DFT results

OFR2 run on CuInSe2 (copper indium diselenide) (space group I-42m) finished: unit cell volume (Z = 4) = 412.0 Å³, volume per atom = 25.75 Å³
GGA-PBEsol run on Ge4Ir5Ni (space group Pm) finished: unit cell volume = 154.5 Å³, number of atoms in the cell = 10
r2SCAN+U+rVV10 run on Co8AlTi3TcSi16O51 (space group P1) finished: unit cell volume (80 atoms) = 1300 Å³
GGA-PBEsol run on CdSe2TeZn2 (space group Imm2) finished: unit cell volume = 254.3 Å³, number of atoms in the cell = 12, volume per atom = 21.19 Å³
MACE-MPA-0 (machine-learned potential) run on W2TiMoSi8 (space group P-1) finished: unit cell volume (Z = 1) = 162.0 Å³
HSE06 hybrid DFT run on Fe6NO (space group R-3) finished: unit cell volume (hexagonal axes) = 275.6 Å³, number of formula units Z = 3, volume per atom = 11.48 Å³
r2SCAN+U run on WO3 (tungsten trioxide) (space group Pnma) finished: unit cell volume (Z = 4) = 206.2 Å³, volume per atom = 12.89 Å³
r2SCAN+U run on BaCoDy2O5 (space group Immm) finished: unit cell volume (18 atoms) = 248.2 Å³